With DFT-LDA, we obtain for Pb₂MgZnSe₄ (Pm, monoclinic) (remark: doubtful: it includes the strain energy of another functional's geometry) a formation energy per atom of -0.57 eV/atom. With r2SCAN meta-GGA, we obtain for Pd₆Ag₃Sb (P2₁/m, monoclinic) a formation energy per atom of -0.20 eV/atom. Calculations on AuCu3-type LuPd₃ with r2SCAN meta-GGA yield a formation energy per atom of -0.92 eV/atom. Calculations on Nb3C (Cmcm) with r2SCAN+D3(BJ)-ATM yield a formation energy per atom of -0.19 eV/atom.